Simulation summary

BiNbO4 [Pnna], (100) surface, ending in 2 O over NbO2 by r2SCAN => calculated surface electronic gap 3.24 eV
monoclinic ordered AgTe0.5Se0.5S(010) surface [Cc, No. 9], terminated by S over Ag by r2SCAN+rVV10 => calculated surface electronic gap 1.25 eV
SrSi6N8 [Imm2], (010) surface, ending in 2 N over N by r2SCAN => calculated surface electronic gap 2.58 eV
orthorhombic Rb<sub>2</sub>PtAs<sub>2</sub> [Cmcm], (010) face, terminated by Rb over 2 As by r2SCAN+rVV10 (remark: The ionisation energy lies outside the usual range, so it may be wrong) => calculated surface electronic gap 0.58 eV
orthorhombic C<sub>2</sub>H<sub>2</sub>AgClN<sub>2</sub>S<sub>2</sub> [P2<sub>1</sub>2<sub>1</sub>2<sub>1</sub>], (001) face, terminated by H over N by r2SCAN+rVV10 => calculated surface electronic gap 2.63 eV
orthorhombic NiTi<sub>2</sub>O<sub>5</sub> [Cmcm], (100) face, terminated by NiTi<sub>2</sub>O<sub>5</sub> over NiTi<sub>2</sub>O<sub>5</sub> by r2SCAN+U => calculated surface electronic gap 2.52 eV
cubic K3Sb [Fm-3m], (110) surface, ending in K3Sb over K3Sb by r2SCAN+rVV10 => calculated surface electronic gap 0.76 eV
weberite-type La<sub>3</sub>TaO<sub>7</sub> [Cmcm], (101) face, terminated by half a plane of O over O and O by r2SCAN => calculated surface electronic gap 3.84 eV